AgCd2InS4 (silver cadmium indium sulfide) (space group I-42m, No. 121) by DFT-r2SCAN → Frohlich mass (hole) 0.68 mₑ, Frohlich mass (electron) 0.15 mₑ
BaSiO3 (space group R-3m) by DFT-r2SCAN → Frohlich mass (hole) 2.0 mₑ, Frohlich mass (electron) 0.44 mₑ
aluminum antimonide by DFT-r2SCAN → Frohlich mass (hole) 0.43 mₑ, Frohlich mass (electron) 0.37 mₑ